1. AlBiO4 (space group P3121): LDA unit cell volume (Z = 3) 255.9 Å³
2. TlHCl₂ (space group No. 166): r²SCAN unit cell volume (hexagonal axes, Z = 3) 394.1 Å³, volume per atom 32.84 Å³
3. beryllium polyphosphate (space group No. 122): r²SCAN unit cell volume (36 atoms) 437.8 Å³
4. LaPd₃Ge₂ (space group No. 191): r²SCAN unit cell volume (Z = 1) 112.3 Å³, volume per atom 18.71 Å³
5. Hf₃NbCN₂ (space group No. 44): PBEsol unit cell volume (Z = 2) 181.8 Å³
6. hexagonal C40 titanium disilicide: PBEsol unit cell volume 124.3 Å³, number of formula units Z 3
7. post-perovskite MgGeO3 (space group Cmcm): r²SCAN unit cell volume (20 atoms) 181.8 Å³
8. Na₂InGaSe₄ (space group No. 121): TM unit cell volume 448.1 Å³, number of formula units Z 2
9. Ca₄Mn₃TiO₁₀ (space group No. 1): r2SCAN+U unit cell volume 465.8 Å³, number of formula units Z 2
10. potassium aluminum tetrafluoride (space group No. 14): r²SCAN unit cell volume (Z = 2) 155.0 Å³
11. SrCuPF (space group No. 129): r²SCAN unit cell volume 136.9 Å³, number of atoms in the cell 8
12. Ba₃RhO₆ (space group No. 12): MACE-MPA-0 (machine-learned potential) (remark: not the ground state) unit cell volume (Z = 2) 350.7 Å³
13. La₄GePSe₂ (space group No. 10): r2SCAN+rVV10 unit cell volume (8 atoms) 230.4 Å³, volume per atom 28.80 Å³
14. IrPdGe (space group No. 129): MACE-MPA-0 (machine-learned potential) unit cell volume (Z = 2) 96.71 Å³
15. C15 YFe₂: BEEF-vdW unit cell volume 397.4 Å³, number of formula units Z 8, volume per atom 16.56 Å³
16. B2Te5 (space group I4/m): PBE unit cell volume (14 atoms) 389.5 Å³
17. K₄Zr₅O₁₂ (space group No. 164): r²SCAN unit cell volume 307.9 Å³, number of atoms in the cell 21
18. carborundum (space group No. 8): r²SCAN unit cell volume (Z = 6) 126.5 Å³
19. Nb10Ge7 (space group P-31m): HSE06 unit cell volume (17 atoms) 280.9 Å³, volume per atom 16.53 Å³
20. YbAuBi (space group P63mc): r2SCAN+rVV10 unit cell volume (Z = 2) 151.9 Å³, volume per atom 25.31 Å³
21. C28H14Cl2N4 (space group P-1): r2SCAN+rVV10 unit cell volume 504.5 Å³, number of formula units Z 1
22. VPdAu (space group No. 47): r²SCAN unit cell volume (6 atoms) 89.86 Å³
23. Pb₃HgTe₄ (space group No. 123): BLYP unit cell volume (Z = 1) 297.9 Å³, volume per atom 37.24 Å³
24. LaCo2Ga5 (space group Immm): PET-OMat-S (machine-learned potential) unit cell volume (Z = 2) 276.5 Å³, volume per atom 17.28 Å³
25. FeBiO4 (space group Cmmm): PBEsol (remark: doubtful) unit cell volume 142.1 Å³, number of formula units Z 2
26. GeSi₂C₂Sn (space group No. 44): r²SCAN unit cell volume 177.7 Å³, number of atoms in the cell 12, volume per atom 14.81 Å³
27. SrMn₄Cm₃O₁₂ (space group No. 6): r2SCAN+U unit cell volume 231.6 Å³, number of atoms in the cell 20, volume per atom 11.58 Å³
28. AuZn2Sn (space group P4/mmm): PET-MAD-S 1.6 (machine-learned potential) unit cell volume 74.46 Å³, number of atoms in the cell 4, volume per atom 18.62 Å³
29. Na₄PdAu₃Pb₄ (space group No. 21): PBEsol unit cell volume 561.1 Å³, number of formula units Z 2
30. tribasic sodium phosphate (space group No. 121): r²SCAN unit cell volume (Z = 2) 214.7 Å³, volume per atom 13.42 Å³
31. ZrSnSe₄ (space group No. 36): rev-vdW-DF2 unit cell volume 635.8 Å³, number of formula units Z 4, volume per atom 26.49 Å³
32. α-tin(II) selenide (space group No. 62): r2SCAN+rVV10 unit cell volume 217.4 Å³, number of formula units Z 4